Calculated properties

[r2SCAN+rVV10 with HSE06 band edges] TiIr3(110) contact to ScVO4(101) (remark: this method failed a lab check: a barrier's change between two metals on one substrate): electron barrier height = 0.38 eV, hole barrier height = 3.76 eV
[r2SCAN+rVV10 with HSE06 band edges] CoGa(110) contact to BaSrTi2O6(100) [perovskite (110)] (remark: this method failed a lab check: a barrier's change between two metals on one substrate): electron barrier height = 0.173 eV, hole barrier height = 3.13 eV
[r2SCAN+rVV10 with HSE06 band edges] CuZn(110) deposited on SrHfO3(001) (orthorhombic perovskite type): electron barrier height = 2.29 eV
[r2SCAN+rVV10 with HSE06 band edges] PaIr3(110) contact to SrCuAs(10-12) (remark: this method failed a lab check: a barrier's change between two metals on one substrate): electron barrier height = 0.59 eV, hole barrier height = -0.07 eV
[r2SCAN+rVV10 with HSE06 band edges] NbAs2(20-1) contact to CaCN2(01-12), lattice match 2 (remark: this method failed a lab check: a barrier's change between two metals on one substrate): electron barrier height = 3.10 eV, hole barrier height = 1.76 eV
[r2SCAN+rVV10 with HSE06 band edges] CuZn(110) deposited on BeO(11−20) (wurtzite type): electron barrier height = 5.30 eV
[r2SCAN with HSE06 band edges] RhIn on Ge(110) (remark: this method failed its lab check): electron barrier height = 0.59 eV, hole barrier height = 0.06 eV
[r2SCAN+rVV10 with HSE06 band edges] Ta(110) contact to In2O3(110) (remark: this method failed a lab check: a barrier's change between two metals on one substrate): electron barrier height = -0.661 eV, hole barrier height = 3.26 eV
[r2SCAN+rVV10 with HSE06 band edges] Cmcm HfSi2(021) on F-43m AlAs(110) (remark: this method failed a lab check: a barrier's change between two metals on one substrate): electron barrier height = 0.51 eV, hole barrier height = 1.47 eV
[r2SCAN with HSE06 band edges] VCoSi on 6H-SiC(0001) (remark: this method failed its lab check): electron barrier height = 0.95 eV, hole barrier height = 1.96 eV
[r2SCAN+rVV10 with HSE06 band edges] LaMg3(100) contact to ScF3(100) (remark: this method failed a lab check: a barrier's change between two metals on one substrate): electron barrier height = 1.03 eV, hole barrier height = 7.76 eV
[r2SCAN with HSE06 band edges] ZrCu5 on GaN(0001) (remark: this method failed its lab check): electron barrier height = 0.74 eV, hole barrier height = 2.42 eV
[r2SCAN+rVV10 with HSE06 band edges] monolayer MoSSe (Se side down) on Al(111) (remark: this method failed a lab check: a barrier's change between two contacts, against spectra): electron barrier height = 0.695 eV, hole barrier height = 1.25 eV
[r2SCAN+rVV10 with HSE06 band edges] Ru(0001) deposited on AlF3(11−20) (rhombohedral trifluoride type): electron barrier height = 2.92 eV
[r2SCAN+rVV10 with HSE06 band edges] Rh(111) contact to BAsO4(100), lattice match 2 (remark: this method failed a lab check: a barrier's change between two metals on one substrate): electron barrier height = 0.682 eV, hole barrier height = 6.06 eV
[r2SCAN+rVV10 with HSE06 band edges] Pt(110) contact to trigonal GeO2(10-11), lattice match 4 (remark: this method failed a lab check: a barrier's change between two metals on one substrate): electron barrier height = 2.09 eV, hole barrier height = 3.34 eV
[r2SCAN+rVV10 with HSE06 band edges] Fm-3m CoSi2(111) on Pnma InSbS3(001) (remark: this method failed a lab check: a barrier's change between two metals on one substrate): electron barrier height = 0.797 eV, hole barrier height = 1.35 eV
[r2SCAN with HSE06 band edges] TaNi3 on CdTe(001) (remark: this method failed its lab check): electron barrier height = 0.49 eV, hole barrier height = 0.75 eV
[r2SCAN+rVV10 with HSE06 band edges] Pmmn Ag3Sn(100) on Fm-3m Mg2Ge(111) (remark: this method failed a lab check: a barrier's change between two metals on one substrate): electron barrier height = 0.14 eV, hole barrier height = 0.28 eV
[r2SCAN+rVV10 with HSE06 band edges] 1L SnS2/Pb(111) interface (remark: this method failed a lab check: a barrier's change between two contacts, against spectra): electron barrier height = 0.163 eV, hole barrier height = 2.30 eV
[r2SCAN+rVV10 with HSE06 band edges] P4/mmm NbRu(101) on F-43m AlP(110) (remark: this method failed a lab check: a barrier's change between two metals on one substrate): electron barrier height = 0.27 eV, hole barrier height = 2.00 eV
[r2SCAN with HSE06 band edges] ZrZn/ZnO(0001) metal-semiconductor junction (remark: this method failed its lab check): electron barrier height = -0.77 eV, hole barrier height = 3.27 eV
[r2SCAN with HSE06 band edges] LaTe/Si(001) metal-semiconductor junction (remark: this method failed its lab check): electron barrier height = 0.32 eV, hole barrier height = 0.79 eV
[r2SCAN+rVV10 with HSE06 band edges] WN(10-10) contact to PbZrO3(001) (remark: this method failed a lab check: a barrier's change between two metals on one substrate): electron barrier height = 0.450 eV, hole barrier height = 3.08 eV
[r2SCAN with hybrid band edges] amorphous B1O1.09N0.27 on GaN (remark: a learned potential made the glass; this method failed a lab check: barrier for electrons): ΔEc (B1O1.09N0.27 relative to GaN) = 4.27 eV
[r2SCAN+rVV10 with HSE06 band edges] LuS(100) contact to CaTiO3(010) (remark: this method failed a lab check: a barrier's change between two metals on one substrate): electron barrier height = 0.16 eV, hole barrier height = 3.77 eV
[r2SCAN with HSE06 band edges] ScSi/Si(111) metal-semiconductor junction, with B segregation (remark: this method failed its lab check): electron barrier height = 0.47 eV, hole barrier height = 0.65 eV
[r2SCAN+rVV10 with HSE06 band edges] Cu(111) on WO3(001) (monoclinic tungsten trioxide structure): electron barrier height = 0.214 eV
[r2SCAN+rVV10 with HSE06 band edges] Os(0001) deposited on SrHfO3(001) (orthorhombic perovskite type): electron barrier height = 2.16 eV
[r2SCAN+rVV10 with HSE06 band edges] ZrTe2(0001) contact to cubic BN(110) (remark: this method failed a lab check: a barrier's change between two metals on one substrate): electron barrier height = 3.00 eV, hole barrier height = 2.79 eV
[r2SCAN+rVV10 with HSE06 band edges] Pt2Si(101) contact to PtS(100) (remark: this method failed a lab check: a barrier's change between two metals on one substrate): electron barrier height = 0.97 eV, hole barrier height = 0.60 eV
[r2SCAN+rVV10 with HSE06 band edges] Pt(100) contact to AlAs(100), lattice match 2 (remark: this method failed a lab check: a barrier's change between two metals on one substrate): electron barrier height = 1.26 eV, hole barrier height = 0.716 eV; vs measured: Pt on AlAs (zincblende): Schottky barrier for electrons = 1 eV (300 K)